{"formula": "Er₂DyCo₃Al₈", "sg": "Immm, no. 71", "xc": "PBE", "unit-cell volume [Å³]": 490.8, "number of atoms in the cell": 28}
{"formula": "KTl₂In₃Cl₆", "sg": "C2/m, no. 12", "xc": "r²SCAN+rVV10", "unit cell volume (24 atoms) [Å³]": 757.4}
{"formula": "Rb4KMnS4", "sg": "C2/c", "xc": "PBE", "unit cell volume [Å³]": 1420, "number of formula units Z": 4, "volume per atom [Å³]": 35.49}
{"formula": "NaAuTe", "sg": "F4̄3m, no. 216", "xc": "mBEEF", "unit cell volume [Å³]": 287.8, "number of atoms in the cell": 12}
{"formula": "YGe₂", "sg": "C2/m, no. 12", "xc": "PBEsol", "cell volume (Z = 4) [Å³]": 252.4}
{"formula": "Pt₁₁Te₁₃", "sg": "P3m1, no. 156", "xc": "r²SCAN+rVV10", "unit-cell volume [Å³]": 1670, "number of formula units Z": 3}
{"formula": "V₃(PO₄)₂", "sg": "Cmce, no. 64", "xc": "HSE06", "unit-cell volume (52 atoms) [Å³]": 535.6}
{"formula": "TcGa₃₁Sn₇Sb₁₆AsTe₈", "sg": "Cm, no. 8", "xc": "r²SCAN+rVV10", "unit cell volume (128 atoms) [Å³]": 3692}
{"formula": "WMo₂Te₆", "sg": "P3m1, no. 156", "xc": "r²SCAN+rVV10", "unit-cell volume [Å³]": 239.0, "number of atoms in the cell": 9, "volume per atom [Å³]": 26.56}
{"formula": "LiBaYO3", "sg": "Cmcm", "xc": "r2SCAN", "unit cell volume (24 atoms) [Å³]": 351.1}
{"formula": "TiWO₅", "sg": "I4mm, no. 107", "xc": "PET-OMat-S (machine-learned potential)", "unit cell volume [Å³]": 252.2, "number of atoms in the cell": 14}
{"formula": "GaAl₄Sb₅", "sg": "R3m, no. 160", "xc": "MACE-MPA-0 (machine-learned potential)", "cell volume (hexagonal axes) [Å³]": 896.6, "number of formula units Z": 3}
{"formula": "GeTa₂O₆", "sg": "Cc, no. 9", "xc": "r²SCAN+rVV10", "unit cell volume (36 atoms) [Å³]": 456.1, "volume per atom [Å³]": 12.67}
{"formula": "cubic BaSnO3", "sg": "Pm-3m", "xc": "PBE", "cell volume (5 atoms) [Å³]": 72.74}
{"formula": "GaN", "xc": "WC", "cell volume V (4 atoms) [Å³]": 47.30}
{"formula": "B2 TiRu", "sg": "Pm3̄m, no. 221", "xc": "r²SCAN+SOC", "unit-cell volume [Å³]": 28.85, "number of formula units Z": 1, "volume per atom [Å³]": 14.42}
{"formula": "ScAlGe", "sg": "Cmcm, no. 63", "xc": "PET-OMat-S (machine-learned potential)", "unit-cell volume [Å³]": 218.2, "number of atoms in the cell": 12}
{"formula": "MoVS₄", "sg": "P6̄m2, no. 187", "xc": "rev-vdW-DF2", "unit cell volume (Z = 1) [Å³]": 104.6}
{"formula": "AuGaO₂", "sg": "P6₃/mmc, no. 194", "xc": "MACE-MPA-0 (machine-learned potential)", "unit cell volume (Z = 2) [Å³]": 101.1, "volume per atom [Å³]": 12.64}
{"formula": "Sc₂InGaN₄", "sg": "Pm, no. 6", "xc": "r2SCAN", "volume of the conventional unit cell [Å³]": 110.6, "number of atoms in the cell": 8}
{"formula": "Ta₂VCN₂", "sg": "Amm2, no. 38", "xc": "rev-vdW-DF2", "conventional cell volume (Z = 2) [Å³]": 132.2}
{"formula": "V", "sg": "Im3̄m, no. 229", "xc": "PBEsol", "unit cell volume (2 atoms) [Å³]": 25.92}
{"formula": "B3ON2F", "sg": "P212121", "xc": "r²SCAN+rVV10", "cell volume V [Å³]": 286.7, "number of atoms in the cell": 28}
{"formula": "MgRh₄Zn₂Ge", "sg": "P4/mmm, no. 123", "xc": "HSE06", "cell volume [Å³]": 108.8, "number of formula units Z": 1}